First-principles data

Formula; Symmetry; System; Theory; Remark; Result
tungsten(VI) oxide (WO₃); P2₁/c; Cuᵢ center; r2SCAN with HSE06 band edges; further charges may be stable; "zero-phonon line energy E_ZPL for capture of a hole by the defect with charge +1 1.96 eV; structural relaxation energy after a defect of charge +1 captures a hole 0.83 eV; emission maximum assuming radiative hole capture by a center of charge +1 1.14 eV; FWHM at 300 K of the luminescence from hole capture by a centre of charge +1 0.54 eV"
zinc hexafluorotitanate (ZnTiF₆); R3̄; V(Zn) center; r2SCAN with HSE06 band edges; -; "E_ZPL (electron capture, initial charge -1) 4.26 eV; dFC (electron capture, initial charge state -1) 2.75 eV; average phonon energy for electron capture in charge state -1 43 meV; lower bound on the Huang–Rhys factor S for electron capture in charge state -1 63.7; classical energy barrier to non-radiative electron capture by the defect in charge state -1 0.21 eV; luminescence peak if a centre of charge -1 captures an electron radiatively 1.51 eV"
2H-tin disulfide; P3̄m1; Sb(Sn) center; r2SCAN+rVV10 with HSE06 band edges; -; "zero-phonon line energy E_ZPL for capture of a hole by the defect with charge 0 1.53 eV; structural relaxation energy after a defect of charge 0 captures a hole 0.39 eV; average phonon energy ⟨ħω⟩ for hole trapping at a defect of charge 0 32 meV; lower bound to the Huang-Rhys S factor for hole capture at a centre in charge state 0 12.1; classical hole capture barrier from the configuration coordinate diagram (initial charge 0) 0.82 eV; emission maximum assuming radiative hole capture by a center of charge 0 1.13 eV"
LaAgOTe; P4/nmm; V(O) center; r2SCAN with HSE06 band edges; further charges may be stable; "zero-phonon line energy E_ZPL for capture of a hole by the defect with charge 0 1.59 eV; structural relaxation energy after a defect of charge 0 captures a hole 0.26 eV; average phonon energy ⟨ħω⟩ for hole trapping at a defect of charge 0 38 meV; lower bound to the Huang-Rhys S factor for hole capture at a centre in charge state 0 6.8; classical hole capture barrier from the configuration coordinate diagram (initial charge 0) 1.72 eV; emission maximum assuming radiative hole capture by a center of charge 0 1.33 eV"
orthorhombic lanthanum scandate; Pnma; Zr(Sc) center; r2SCAN with HSE06 band edges; further charges may be stable; zero-phonon line energy E_ZPL for capture of a hole by the defect with charge 0 5.17 eV
tungsten molybdenum selenide WMoSe₄; P3̄m1; V(Mo) center; r2SCAN+rVV10 with HSE06 band edges; further charges may be stable; "E_ZPL (electron capture, initial charge 0) 1.05 eV; dFC (electron capture, initial charge state 0) 0.14 eV; average phonon energy for electron capture in charge state 0 18 meV; lower bound on the Huang–Rhys factor S for electron capture in charge state 0 7.6; classical energy barrier to non-radiative electron capture by the defect in charge state 0 1.52 eV; luminescence peak if a centre of charge 0 captures an electron radiatively 0.91 eV"
GaNbO4; C2/m; interstitial O; r2SCAN with HSE06 band edges; -; "zero-phonon line energy E_ZPL for capture of a hole by the defect with charge -2 2.74 eV; structural relaxation energy after a defect of charge -2 captures a hole 1.27 eV; average phonon energy ⟨ħω⟩ for hole trapping at a defect of charge -2 42 meV; lower bound to the Huang-Rhys S factor for hole capture at a centre in charge state -2 29.8; classical hole capture barrier from the configuration coordinate diagram (initial charge -2) 0.43 eV; emission maximum assuming radiative hole capture by a center of charge -2 1.47 eV"
Hg₂GeO₄; Fddd; Hgᵢ center; r2SCAN+rVV10 with HSE06 band edges; further charges may be stable; "zero-phonon line energy E_ZPL for capture of a hole by the defect with charge 0 1.91 eV; structural relaxation energy after a defect of charge 0 captures a hole 0.49 eV; average phonon energy ⟨ħω⟩ for hole trapping at a defect of charge 0 45 meV; lower bound to the Huang-Rhys S factor for hole capture at a centre in charge state 0 10.8; classical hole capture barrier from the configuration coordinate diagram (initial charge 0) 1.04 eV; emission maximum assuming radiative hole capture by a center of charge 0 1.42 eV"
2H-cuprous aluminate; -; Alᵢ center; r2SCAN with HSE06 band edges; -; "E_ZPL (electron capture, initial charge +2) 1.75 eV; dFC (electron capture, initial charge state +2) 0.45 eV; luminescence peak if a centre of charge +2 captures an electron radiatively 1.30 eV; PL FWHM (300 K, electron capture, initial charge +2) 0.39 eV"
Dy₂OS₂; Pnma; O(S) center, multiplicity 4, Wyckoff letter c, fractional position 0.4, 0.25, 0.01; r2SCAN with HSE06 band edges; -; "E_ZPL (electron capture, initial charge +1) 2.90 eV; dFC (electron capture, initial charge state +1) 0.77 eV; average phonon energy for electron capture in charge state +1 33 meV; lower bound on the Huang–Rhys factor S for electron capture in charge state +1 23.8; classical energy barrier to non-radiative electron capture by the defect in charge state +1 1.46 eV; luminescence peak if a centre of charge +1 captures an electron radiatively 2.13 eV"
RuC4O4; Ibam; C vacancy, site 8j at 0.26 0.94 0; r2SCAN+rVV10 with HSE06 band edges; -; "E_ZPL (electron capture, initial charge 0) 1.94 eV; dFC (electron capture, initial charge state 0) 1.31 eV"
Rb₃Pr₃P₄S₁₆; P1̄; Sᵢ center; r2SCAN+rVV10 with HSE06 band edges; -; "E_ZPL (electron capture, initial charge +1) 2.56 eV; dFC (electron capture, initial charge state +1) 0.82 eV; luminescence peak if a centre of charge +1 captures an electron radiatively 1.74 eV; PL FWHM (300 K, electron capture, initial charge +1) 0.50 eV"
TmMoO₄F; C2/m; S(F) center; r2SCAN with HSE06 band edges; further charges may be stable; "zero-phonon line energy E_ZPL for capture of a hole by the defect with charge -1 3.37 eV; structural relaxation energy after a defect of charge -1 captures a hole 1.20 eV; average phonon energy ⟨ħω⟩ for hole trapping at a defect of charge -1 43 meV; lower bound to the Huang-Rhys S factor for hole capture at a centre in charge state -1 28.2; classical hole capture barrier from the configuration coordinate diagram (initial charge -1) 0.98 eV; emission maximum assuming radiative hole capture by a center of charge -1 2.17 eV"
silver thioarsenate (Ag₃AsS₄); Pmn2₁; P(S) center, on the 4b lattice site at 0.23, 0.66, 0.58; r2SCAN with HSE06 band edges; further charges may be stable; "zero-phonon line energy E_ZPL for capture of a hole by the defect with charge -1 0.98 eV; structural relaxation energy after a defect of charge -1 captures a hole 0.20 eV; average phonon energy ⟨ħω⟩ for hole trapping at a defect of charge -1 25 meV; lower bound to the Huang-Rhys S factor for hole capture at a centre in charge state -1 7.7; classical hole capture barrier from the configuration coordinate diagram (initial charge -1) 0.79 eV; emission maximum assuming radiative hole capture by a center of charge -1 0.79 eV"
Li₆NBr₃; Ibca; Br(N) center, site at 0 0 0, multiplicity 8, Wyckoff letter a; r2SCAN with HSE06 band edges; further charges may be stable; "zero-phonon line energy E_ZPL for capture of a hole by the defect with charge +1 2.67 eV; structural relaxation energy after a defect of charge +1 captures a hole 1.51 eV; average phonon energy ⟨ħω⟩ for hole trapping at a defect of charge +1 39 meV; lower bound to the Huang-Rhys S factor for hole capture at a centre in charge state +1 38.8; classical hole capture barrier from the configuration coordinate diagram (initial charge +1) 0.23 eV; emission maximum assuming radiative hole capture by a center of charge +1 1.17 eV"
sodium metaphosphate (NaPO₃); P1̄; N(O) center, Wyckoff site 2i, x = 0.13, y = 0.91, z = 0.24; r2SCAN with HSE06 band edges; further charges may be stable; "E_ZPL (electron capture, initial charge 0) 4.60 eV; dFC (electron capture, initial charge state 0) 1.37 eV; average phonon energy for electron capture in charge state 0 91 meV; lower bound on the Huang–Rhys factor S for electron capture in charge state 0 15.0; classical energy barrier to non-radiative electron capture by the defect in charge state 0 1.92 eV; luminescence peak if a centre of charge 0 captures an electron radiatively 3.24 eV"
orthorhombic perovskite SZO; Pnma; N(O) center, Wyckoff position 8d at (0.21, 0.54, 0.71); HSE06; further charges may be stable; "E_ZPL (electron capture, initial charge 0) 3.20 eV; dFC (electron capture, initial charge state 0) 1.19 eV; average phonon energy for electron capture in charge state 0 55 meV; lower bound on the Huang–Rhys factor S for electron capture in charge state 0 21.7; classical energy barrier to non-radiative electron capture by the defect in charge state 0 0.84 eV; luminescence peak if a centre of charge 0 captures an electron radiatively 2.00 eV"
Sr₄Se₃S; R3̄m; V(Sr) center, multiplicity 6, Wyckoff letter c, fractional position 0, 0, 0.13; r2SCAN+rVV10 with HSE06 band edges; -; "E_ZPL (electron capture, initial charge -1) 2.18 eV; dFC (electron capture, initial charge state -1) 0.47 eV; average phonon energy for electron capture in charge state -1 20 meV; lower bound on the Huang–Rhys factor S for electron capture in charge state -1 23.4; classical energy barrier to non-radiative electron capture by the defect in charge state -1 1.53 eV; luminescence peak if a centre of charge -1 captures an electron radiatively 1.70 eV"
strontium gallium phosphide Sr₃Ga₂P₄; C2/c; P(Ga) center; r2SCAN with HSE06 band edges; further charges may be stable; "E_ZPL (electron capture, initial charge +2) 1.16 eV; dFC (electron capture, initial charge state +2) 0.44 eV; average phonon energy for electron capture in charge state +2 25 meV; lower bound on the Huang–Rhys factor S for electron capture in charge state +2 17.3; classical energy barrier to non-radiative electron capture by the defect in charge state +2 0.30 eV; luminescence peak if a centre of charge +2 captures an electron radiatively 0.72 eV"
shcherbinaite (vanadium(V) oxide); -; Va(O) center, atomic position 4e: 0.25, 0.1, 0.49; HSE06; further charges may be stable; "zero-phonon line energy E_ZPL for capture of a hole by the defect with charge +1 1.83 eV; structural relaxation energy after a defect of charge +1 captures a hole 0.76 eV; average phonon energy ⟨ħω⟩ for hole trapping at a defect of charge +1 96 meV; lower bound to the Huang-Rhys S factor for hole capture at a centre in charge state +1 7.9; classical hole capture barrier from the configuration coordinate diagram (initial charge +1) 0.37 eV; emission maximum assuming radiative hole capture by a center of charge +1 1.07 eV"
barium phosphide BaP₁₀; Cmc2₁; C(P) center, site at 0 0.45 0.94, multiplicity 4, Wyckoff letter a; r2SCAN with HSE06 band edges; -; "E_ZPL (electron capture, initial charge 0) 1.26 eV; dFC (electron capture, initial charge state 0) 0.32 eV; average phonon energy for electron capture in charge state 0 50 meV; lower bound on the Huang–Rhys factor S for electron capture in charge state 0 6.4; classical energy barrier to non-radiative electron capture by the defect in charge state 0 0.68 eV; luminescence peak if a centre of charge 0 captures an electron radiatively 0.94 eV"
monoclinic lanthanum vanadate; -; F(O) center, atomic position 4e: 0.39, 0.22, 0.12; r2SCAN with HSE06 band edges; further charges may be stable; "zero-phonon line energy E_ZPL for capture of a hole by the defect with charge 0 3.59 eV; structural relaxation energy after a defect of charge 0 captures a hole 1.17 eV; average phonon energy ⟨ħω⟩ for hole trapping at a defect of charge 0 72 meV; lower bound to the Huang-Rhys S factor for hole capture at a centre in charge state 0 16.2; classical hole capture barrier from the configuration coordinate diagram (initial charge 0) 1.26 eV; emission maximum assuming radiative hole capture by a center of charge 0 2.42 eV"
Cs2HfF6; P-3m1; interstitial F; r2SCAN with HSE06 band edges; further charges may be stable; "E_ZPL (electron capture, initial charge 0) 5.28 eV; dFC (electron capture, initial charge state 0) 2.39 eV; average phonon energy for electron capture in charge state 0 59 meV; lower bound on the Huang–Rhys factor S for electron capture in charge state 0 40.5; classical energy barrier to non-radiative electron capture by the defect in charge state 0 0.87 eV; luminescence peak if a centre of charge 0 captures an electron radiatively 2.88 eV"
barium tin niobium oxide Ba₆SnNb₄O₁₈; R3̄m; Nb(Sn) center; r2SCAN with HSE06 band edges; further charges may be stable; "zero-phonon line energy E_ZPL for capture of a hole by the defect with charge 0 3.80 eV; structural relaxation energy after a defect of charge 0 captures a hole 0.58 eV; average phonon energy ⟨ħω⟩ for hole trapping at a defect of charge 0 80 meV; lower bound to the Huang-Rhys S factor for hole capture at a centre in charge state 0 7.3; emission maximum assuming radiative hole capture by a center of charge 0 3.22 eV"
calcium scandium titanium oxide CaSc₂TiO₆; R3; Nb(Ti) center; r2SCAN with HSE06 band edges; further charges may be stable; "zero-phonon line energy E_ZPL for capture of a hole by the defect with charge 0 4.25 eV; structural relaxation energy after a defect of charge 0 captures a hole 0.92 eV; average phonon energy ⟨ħω⟩ for hole trapping at a defect of charge 0 77 meV; lower bound to the Huang-Rhys S factor for hole capture at a centre in charge state 0 11.9; classical hole capture barrier from the configuration coordinate diagram (initial charge 0) 3.02 eV; emission maximum assuming radiative hole capture by a center of charge 0 3.33 eV"
calcium gallium phosphide Ca₃Ga₂P₄; C2/c; V(P) center, Wyckoff site 8f, x = 0.15, y = 0.09, z = 0.94; r2SCAN with HSE06 band edges; further charges may be stable; "zero-phonon line energy E_ZPL for capture of a hole by the defect with charge -1 0.85 eV; structural relaxation energy after a defect of charge -1 captures a hole 0.32 eV; average phonon energy ⟨ħω⟩ for hole trapping at a defect of charge -1 28 meV; lower bound to the Huang-Rhys S factor for hole capture at a centre in charge state -1 11.3; classical hole capture barrier from the configuration coordinate diagram (initial charge -1) 0.22 eV; emission maximum assuming radiative hole capture by a center of charge -1 0.53 eV"
zinc beryllium oxide Zn₃BeO₄; Pmn2₁; Oᵢ center; r2SCAN with HSE06 band edges; further charges may be stable; "E_ZPL (electron capture, initial charge +1) 2.55 eV; average phonon energy for electron capture in charge state +1 93 meV; luminescence peak if a centre of charge +1 captures an electron radiatively 1.97 eV; PL FWHM (300 K, electron capture, initial charge +1) 0.56 eV"
ilmenite-type magnesium metastannate; -; V(Mg) center; r2SCAN with HSE06 band edges; -; "E_ZPL (electron capture, initial charge -1) 2.38 eV; dFC (electron capture, initial charge state -1) 1.11 eV; average phonon energy for electron capture in charge state -1 59 meV; lower bound on the Huang–Rhys factor S for electron capture in charge state -1 18.9; classical energy barrier to non-radiative electron capture by the defect in charge state -1 0.36 eV; luminescence peak if a centre of charge -1 captures an electron radiatively 1.26 eV"
polar orthorhombic zirconium dioxide; -; Asᵢ center; r2SCAN with HSE06 band edges; further charges may be stable; "E_ZPL (electron capture, initial charge +2) 2.87 eV; dFC (electron capture, initial charge state +2) 1.12 eV; luminescence peak if a centre of charge +2 captures an electron radiatively 1.75 eV; PL FWHM (300 K, electron capture, initial charge +2) 0.67 eV"
K₂Cd(SeO₃)₂; R3̄m; N(O) center; r2SCAN with HSE06 band edges; -; "E_ZPL (electron capture, initial charge 0) 3.21 eV; dFC (electron capture, initial charge state 0) 0.97 eV; average phonon energy for electron capture in charge state 0 56 meV; lower bound on the Huang–Rhys factor S for electron capture in charge state 0 17.4; classical energy barrier to non-radiative electron capture by the defect in charge state 0 1.29 eV; luminescence peak if a centre of charge 0 captures an electron radiatively 2.24 eV"
wadsleyite (magnesium orthosilicate); Imma; V(O) center, atomic position 4e: 0, 0.25, 0.78; r2SCAN with HSE06 band edges; further charges may be stable; E_ZPL (electron capture, initial charge +2) 3.87 eV
Ba2CaTe3; P-3m1; Li on Ca's site; r2SCAN+rVV10 with HSE06 band edges; further charges may be stable; "E_ZPL (electron capture, initial charge 0) 1.83 eV; dFC (electron capture, initial charge state 0) 0.46 eV; average phonon energy for electron capture in charge state 0 17 meV; lower bound on the Huang–Rhys factor S for electron capture in charge state 0 26.4; classical energy barrier to non-radiative electron capture by the defect in charge state 0 1.04 eV; luminescence peak if a centre of charge 0 captures an electron radiatively 1.38 eV"